Computed values

At the r²SCAN level, Cr2NiPt5 in Pbam shows a resistivity–mean free path product along the worst axis of 14.4 ×10⁻¹⁶ Ω m² and a transport spin polarization of 29 %.
According to HSE, a substitutional antimony impurity at the aluminum site in Al2O3 glass (mean of the individual site values) (remark: this method failed its lab check; a learned potential made the glass) has a (2+/0) charge transition level above the VBM of 2.13 eV and a (2+/0) charge transition level below the CBM of 3.34 eV.
At the GGA-PBEsol level, HfSnMo2O10 in P-1 (remark: without LO-TO splitting) shows a maximum zone-center phonon frequency (no LO-TO splitting) of 968 cm^-1.
According to r²SCAN, the (110) surface of AgAl(SO4)2 in C2/m (ending in half a plane of O over S, half a plane of O and 2 O) has a shift of the outer O atoms toward the vacuum, relative to the slab midplane of -0.01 Å.
At the r²SCAN level, La2Ni4Ga3Sn in P-4m2 shows an optical dielectric constant (real part, 633 nm) of -6.2 and an ε_2 at 633 nm of 15.
At the r²SCAN + SOC level, AgInSe2 in R-3m (remark: The undoped crystal's own electrons and holes change the coefficient by 10 μV/K or more up to 10²¹ per cm³ at 300 K, up to 10²¹ at 600 K and up to 10²¹ at 900 K, and the second set's often at heavier doping and lower temperature too. Those values hang on the overlap, and on giving electrons and holes the same relaxation time. r2SCAN can close a real gap. HSE06 gives these bands a gap of 0.15 eV) shows an intrinsic electrical conductivity in the a direction divided by the relaxation time at room temperature of 25 ×10¹⁸ per Ω m s, an intrinsic electrical conductivity in the a direction divided by the relaxation time at 600 K of 39 ×10¹⁸ per Ω m s, an intrinsic electrical conductivity in the a direction divided by the relaxation time at 900 K of 55 ×10¹⁸ per Ω m s, a σ_cc/τ at zero doping and T = 300 K of 37 ×10¹⁸ per Ω m s, a σ_cc/τ at zero doping and T = 600 K of 49 ×10¹⁸ per Ω m s and a σ_cc/τ at zero doping and T = 900 K of 62 ×10¹⁸ per Ω m s.
At the r²SCAN + SOC level, Rb4At3Br in Cmmm shows a VB spin splitting of 0.00 meV, a spin-splitting parameter α of the valence band of 0.00 eV Å, a conduction-electron spin splitting of 0.00 meV and a conduction band spin splitting parameter α_c of 0.00 eV Å.
At the a hydrogen-like model (on r²SCAN's band mass) level, interstitial F in PtS in P42/m (remark: a hydrogen-like estimate) shows a position of the defect's donor level below E_CBM of 0.04 eV and a depth of the defect's deepest level from the nearer band edge of 0.04 eV.
According to r²SCAN, Bi2TeS2 in R3m has a ΔE_f of -0.36 eV per atom.
At the r²SCAN level, AlGa3AsSb3 in P3m1 (+2% (0001) biaxial strain) shows an a-axis lattice constant of 4.340 Å, a cell length c of 13.94 Å, a crystal density of 4.938 g/cc, an avg. NN distance r_NN of 2.610 Å, a min. Sb–1NN distance of 2.660 Å and a longest center-to-vertex distance in the Sb coordination polyhedron of 2.683 Å.
At the r²SCAN+U level, CeMn3Cr4O12 in Im-3 shows a modulus of elasticity in shear of 115 GPa, a Young's modulus (Y) of 293 GPa, a lateral contraction ratio ν of 0.28, a crystal density of 5.75 g/cc, a bulk modulus B of 219 GPa and a universal anisotropy factor A_U of 0.06.
According to r²SCAN, In3GaP4 in P-43m (remark: signs depend on the cell's orientation) has an electronic part of the linear electro-optic coefficient r41 of -2.83 pm/V.
According to r²SCAN with HSE06 band edges, a substitutional manganese impurity at the tin site in chalcopyrite-type ZnSnP2 (at the allowed chemical potentials that minimize its formation energy) has a formation energy at the VBM for charge state -1 of 1.79 eV and a formation energy at the VBM for charge state -2 of 2.70 eV.
According to r²SCAN, TiMnCoSi in F-43m has a ΔE_hull of 65 meV/atom, a cohesion energy of 4.87 eV per atom and a crystal density of 6.89 g/cc.
At the BEEF-vdW level, the (111) facet of HoIn3 in Pm-3m (thickness t = 5.3 Å) shows a magnetization M of 0.85 μB/atom.
At the SCAN level, LaTaNbAu2 in I-4m2 (remark: doubtful: it includes the strain energy of another functional's geometry) shows a ΔE_f of -0.30 eV per atom.